| crystal | space group | system | functional | remark | result |
|---|---|---|---|---|---|
| Sm₂Mo₂O₇ | I4₁/a, No. 88 | - | r2SCAN+U | - | average self-force constant of Sm 194 N/m; average self-force constant of Mo 402 N/m; average self-force constant of O 189 N/m |
| Ca₂PtAu₃Ge₄ | P4̄m2, No. 115 | - | r2SCAN | - | Pt 5d orbital occupancy per atom 9.1; barycentre of the filled part of the Pt 5d band referenced to the Fermi energy -3.49 eV; Au 5d orbital occupancy per atom 9.6; barycentre of the filled part of the Au 5d band referenced to the Fermi energy -5.44 eV; Ge 4s orbital occupancy per atom 1.6; barycentre of the filled part of the Ge 4s band referenced to the Fermi energy -8.76 eV |
| NdAgPb | P63mc | holes | r2SCAN + SOC | The undoped crystal's own electrons and holes change the coefficient by 10 μV/K or more up to 10²⁰ per cm³ at 300 K, up to 10²⁰ at 600 K and up to 10²⁰ at 900 K, and the second set's often at heavier doping and lower temperature too. Those values, of which some even have their sign reversed, hang on the overlap, and on giving electrons and holes the same relaxation time. r2SCAN can close a real gap. In the DFT code and without spin-orbit coupling, HSE06 gives these bands no gap | maximum PF/τ at 300 K 0.75 ×10¹⁰ W/(m K² s); maximum PF/τ at 600 K 3.8 ×10¹⁰ W/(m K² s); maximum PF/τ at 900 K 6.9 ×10¹⁰ W/(m K² s) |
| KLaI₄ | P4/mmm, No. 123 | - | PBEsol | - | enthalpy of formation -1.65 eV atom⁻¹ |
| MgGeBi₂ | R3m, No. 160 | - | r2SCAN+rVV10 | - | enthalpy of formation -0.01 eV atom⁻¹ |
| TmZnSn₂ (1 1 2) | P4/nmm, No. 129 | top layer Sn, then Tm₂Zn₂Sn₂ | r2SCAN | - | directionally averaged tensile surface stress 1.5 N/m |
| monoclinic hafnium molybdate | C2/c, No. 15 | under uniaxial strain of +3% in the [100] direction | r2SCAN | - | E(ε) − E(0) 3.549 meV per atom; uniaxial stress (tension positive) 3.026 GPa |
| K₂LiIrCl₆ | P3̄m1, No. 164 | - | HSE06 | - | computed VBM–CBM gap 3.42 eV |
| BaNi₉As₅ | P6₃/mmc, No. 194 | - | r2SCAN | - | unscreened free-electron (Drude) plasma energy 2.23 eV; minimum unscreened ħω_p over polarizations 1.53 eV; energy of the lowest plasmon mode 15.83 eV; LSPR quality factor −ε′/ε″ (λ = 633 nm) 0.13; solar absorptance at zero transmittance 47 %; light transmittance τv of a 10 nm layer 30 % |
| MnVO₄ | Cm, No. 8 | - | r2SCAN+U | - | energy separation to the next valence band of the same spin 0.00 eV |
| UMoO6 | P21/c | - | HSE06 | - | computed minimum direct band gap 4.24 eV; computed band gap with SOC 3.97 eV |
| La₃RhIr | C2/m, No. 12 | - | r2SCAN | - | mean Bader basin volume V_Bader of La 27.8 Å^3; mean Bader basin volume V_Bader of Rh 32.4 Å^3; mean Bader basin volume V_Bader of Ir 34.1 Å^3 |